According to r2SCAN, In1 Ti6 Zn5 in #71 has a log moment slope with log volume of 0.51 and a hydrostatic bulk modulus of 112 GPa. According to r2SCAN, Ag2 Bi1 S6 V3 in #189 has a log moment slope with log volume of 6.97 and a hydrostatic bulk modulus of 65.6 GPa. At the r2SCAN level, Cr1 Hf6 Sn2 in #189 shows a log moment slope with log volume of 2.21 and a hydrostatic bulk modulus of 110 GPa. According to r2SCAN, Hf1 O6 Ru1 Sr2 in #87 has a log moment slope with log volume of 0.09 and a hydrostatic bulk modulus of 178 GPa. At the r2SCAN level, V6MnIn in Pm-3 shows a log moment slope with log volume of 2.22 and a hydrostatic bulk modulus of 156 GPa. At the r2SCAN level, Y2Ti2Si2C in I4/mmm shows a log moment slope with log volume of 1.47 and a hydrostatic bulk modulus of 109 GPa. At the r2SCAN level, Fe1 Mn2 Pt1 in #119 shows a log moment slope with log volume of 0.65 and a hydrostatic bulk modulus of 139 GPa. According to r2SCAN, ZrCoRhZn in F-43m has a log moment slope with log volume of 3.37 and a hydrostatic bulk modulus of 155 GPa. According to r2SCAN, Mn4 Zn9 in #217 has a log moment slope with log volume of 0.69 and a hydrostatic bulk modulus of 85.9 GPa. According to r2SCAN+rVV10, Ba1 Co1 Sn1 in #129 has a log moment slope with log volume of 0.42 and a hydrostatic bulk modulus of 36.0 GPa. According to r2SCAN, O6 Sb1 Sr2 Zn1 in #87 has a log moment slope with log volume of 0.20 and a hydrostatic bulk modulus of 124 GPa. According to r2SCAN, Al1 Ca2 O6 Rh1 in #12 has a log moment slope with log volume of 0.05 and a hydrostatic bulk modulus of 187 GPa. At the r2SCAN+U level, Mn3 O16 Ru1 Sr8 in #139 shows a log moment slope with log volume of 0.40 and a hydrostatic bulk modulus of 133 GPa. At the r2SCAN level, Ge2 Mn1 Sc2 in #127 shows a log moment slope with log volume of 0.72 and a hydrostatic bulk modulus of 87.8 GPa. According to r2SCAN, Co3 Pt1 Sc4 in #166 has a log moment slope with log volume of 1.67 and a hydrostatic bulk modulus of 113 GPa. At the r2SCAN level, Ga2 Mn3 Si1 Tm3 in #189 (remark: 4f moments left out) shows a log moment slope with log volume of 0.60 and a hydrostatic bulk modulus of 80.2 GPa. According to r2SCAN, Fe2 In1 Y1 in #51 has a log moment slope with log volume of 0.68 and a hydrostatic bulk modulus of 84.0 GPa. According to r2SCAN, Bi2 Ir1 Ti6 in #189 has a log moment slope with log volume of 4.81 and a hydrostatic bulk modulus of 107 GPa. According to r2SCAN, Ni8 Rh1 Se8 in #225 has a log moment slope with log volume of 1.00 and a hydrostatic bulk modulus of 105 GPa. At the r2SCAN level, Al8 Mn4 Zr1 in #139 shows a log moment slope with log volume of 1.60 and a hydrostatic bulk modulus of 107 GPa. At the r2SCAN level, LaCo2In5 in Immm shows a log moment slope with log volume of 1.75 and a hydrostatic bulk modulus of 68.2 GPa. At the r2SCAN level, Cr1 Fe1 Ge2 in #4 shows a log moment slope with log volume of 0.73 and a hydrostatic bulk modulus of 148 GPa. At the r2SCAN level, Cr1 Ga2 Mn1 Ru4 in #123 shows a log moment slope with log volume of 2.03 and a hydrostatic bulk modulus of 223 GPa. According to r2SCAN, Cr1 Mn1 Rh1 Si1 in #216 has a log moment slope with log volume of 1.79 and a hydrostatic bulk modulus of 157 GPa. According to r2SCAN, Al3 Hf3 Ti2 in #193 has a log moment slope with log volume of 0.73 and a hydrostatic bulk modulus of 119 GPa. According to r2SCAN+U, Ag3MnF8 in C222 has a log moment slope with log volume of -0.06 and a hydrostatic bulk modulus of 21.4 GPa. According to r2SCAN, Ca4InGa in C2/c has a log moment slope with log volume of 1.85 and a hydrostatic bulk modulus of 25.8 GPa. At the r2SCAN level, Fe5 Si1 in #12 shows a log moment slope with log volume of 0.74 and a hydrostatic bulk modulus of 172 GPa. According to r2SCAN, Sc4Mn3Al16 in P4/mmm has a log moment slope with log volume of 1.57 and a hydrostatic bulk modulus of 88.5 GPa. According to r2SCAN, Ru4 Ta5 V1 in #123 has a log moment slope with log volume of -1.47 and a hydrostatic bulk modulus of 251 GPa. At the r2SCAN level, C1 Fe2 Ge1 Sc2 Si1 in #8 shows a log moment slope with log volume of 1.47 and a hydrostatic bulk modulus of 124 GPa. According to r2SCAN, CuSeO3 in P21/c has a log moment slope with log volume of 0.02 and a hydrostatic bulk modulus of 44.3 GPa.